At the DFT (r2SCAN) level, Sc3ZrO (space group Cm) shows an elastic constant (C11) of 166 GPa, an elastic constant (C12) of 51.1 GPa, an elastic constant (C13) of 50.8 GPa, an elastic constant (C22) of 160 GPa, an elastic constant (C23) of 60.7 GPa and an elastic constant (C33) of 157 GPa.